Calculated properties

With r²SCAN, we obtain for Gd2GeO5 (Pnma) a net magnetic moment of 0.44 μB/atom.
Calculations on CsScVF6 (Imma) with r2SCAN+U yield a net magnetic moment of 0.33 μB/atom.